Computed values

[r2SCAN + SOC] LiMoS₂ (P-1), hole carriers (remark: The undoped crystal's own electrons and holes change the coefficient by 10 μV/K or more up to 10¹⁹ per cm³ at 900 K, and the second set's often at heavier doping and lower temperature too. Those values hang on the gap, and on giving electrons and holes the same relaxation time. r2SCAN usually makes a gap too narrow. HSE06 gives these bands a gap of 1.59 eV): Seebeck coefficient S at T = 900 K and doping concentration 1e+18 cm⁻³ = 65 μV/K, Seebeck coefficient S at T = 900 K and doping concentration 1e+19 cm⁻³ = 591 μV/K, Seebeck coefficient S at T = 900 K and doping concentration 1e+20 cm⁻³ = 422 μV/K, Seebeck coefficient S at T = 900 K and doping concentration 1e+21 cm⁻³ = 223 μV/K
[HSE06 + SOC] monoclinic Nb₁₂WO₃₃, hole carriers (remark: The holes are so heavy that they may hop rather than move in bands, which the calculation assumes): Seebeck coefficient S at T = 900 K and doping concentration 1e+18 cm⁻³ = 820 μV/K, Seebeck coefficient S at T = 900 K and doping concentration 1e+19 cm⁻³ = 622 μV/K, Seebeck coefficient S at T = 900 K and doping concentration 1e+20 cm⁻³ = 424 μV/K, Seebeck coefficient S at T = 900 K and doping concentration 1e+21 cm⁻³ = 230 μV/K